Calculated properties

Q: What does r2SCAN, against HSE06's band edges give for Ag at the Mg position (Ag(Mg)) in MgBeSe2 [I-42d]?
A: The acceptor ionization energy ΔEA from the valence band edge is 1.29 eV and the min(ET − EV, EC − ET) for the deepest defect level is 1.29 eV.

Q: What does r2SCAN, against HSE06's band edges give for Pb at the Zr position (Pb(Zr)) in Zr2ON2 [C2/m]?
A: The acceptor ionization energy ΔEA from the valence band edge is 2.33 eV.